First-principles data

We ran r2SCANh on trigonal Ac2Mg3P4 (P3m1) and found that its cell volume (Z = 1) is 234.5 Å³.

When AlGaPSb (Cc) is calculated with LDA, the cell volume (16 atoms) is 377.2 Å³ and the volume per atom is 23.57 Å³.

When tetragonal GaAlSb2 (I-42d) is calculated with HSE06, the cell volume V is 466.1 Å³ and the number of atoms in the cell is 16.

When triclinic Br3Cl (P-1) is calculated with rev-vdW-DF2, the unit cell volume is 258.9 Å³ and the number of formula units Z is 2.

We ran r2SCAN on monoclinic FePtP6 (C2/m) and found that its conventional cell volume (32 atoms) is 492.7 Å³.

When trigonal ScHf3N2S2 (P3m1) is calculated with HSE12s, the cell volume V (8 atoms) is 113.5 Å³.

When trigonal Cu2RhAg (P3m1) is calculated with PBE, the unit cell volume (4 atoms) is 56.23 Å³.

We ran PBEsol on rhombohedral SrNiAuZn (R3m) and found that its unit cell volume (hexagonal axes) is 251.6 Å³ and its number of atoms in the cell is 12.

When orthorhombic La2Ga3Ge (Pmm2) is calculated with r2SCAN+SOC, the volume of the conventional unit cell (6 atoms) is 141.1 Å³ and the volume per atom is 23.51 Å³.

We ran r2SCAN on Sc3Zr (Pm-3m) and found that its unit-cell volume (Z = 1) is 96.76 Å³.

When orthorhombic Ti2CSi (Pmmn) is calculated with PET-OMAD-S (machine-learned potential), the volume of the conventional unit cell is 103.0 Å³ and the number of atoms in the cell is 8.

When NaInTe2 (I4/mcm) is calculated with rev-vdW-DF2, the unit cell volume (Z = 4) is 495.2 Å³.

When tetragonal Ti6Ru2CoNiCu2 (I4mm) is calculated with r2SCAN, the unit-cell volume is 334.6 Å³ and the number of formula units Z is 2.

When KNaSiF6 (P42/mmc) is calculated with r2SCAN, the cell volume V is 249.7 Å³ and the number of formula units Z is 2.

We ran PBEsol on tetragonal Ca2MgCu4 (I4/mcm) and found that its volume of the conventional unit cell is 558.9 Å³, its number of atoms in the cell is 28 and its volume per atom is 19.96 Å³.

When orthorhombic Ba2La2SbAs (Cmcm) is calculated with vdW-DF3-opt2, the volume of the unit cell (24 atoms) is 838.1 Å³.

We ran PET-OMAD-S (machine-learned potential) on Ba2TlSbO6 (I4/m) and found that its conventional cell volume is 297.9 Å³, its number of atoms in the cell is 20 and its volume per atom is 14.89 Å³.

When tetragonal MnNi (P4/mmm) is calculated with r2SCAN+D3, the unit cell volume is 24.58 Å³ and the number of atoms in the cell is 2.

When Pr2Fe2O3Se2 (I4/mmm) is calculated with r2SCAN, the conventional cell volume is 307.4 Å³ and the number of atoms in the cell is 18.

When monoclinic Er2Mo2C3 (C2/m) is calculated with r2SCAN, the unit cell volume is 202.2 Å³, the number of atoms in the cell is 14 and the volume per atom is 14.44 Å³.

When Ag5Au4Zn2 (P2/m) is calculated with r2SCAN, the unit cell volume (11 atoms) is 188.4 Å³.

When rhombohedral TiTa2Be9 (R-3m) is calculated with r2SCAN, the cell volume V (hexagonal axes) is 375.5 Å³ and the number of atoms in the cell is 36.

We ran r2SCAN+rVV10 on Zn(ClO4)2 (P21/c) and found that its volume of the unit cell is 279.6 Å³ and its number of atoms in the cell is 22.

We ran r2SCAN on tetragonal SrHfPt (P4/nmm) and found that its cell volume is 162.9 Å³ and its number of formula units Z is 2.